Simulation summary

Ga<sub>2</sub>AlB<sub>2</sub>N<sub>5</sub> (R3m) by PBEsol → θ<sub>D</sub>^el 764.6 K
(1 0 0) SrPtAuSn<sub>2</sub> surface (P4/nmm), d<sub>slab</sub> = 4.7 Å by PBEsol → vacuum work function 3.52 eV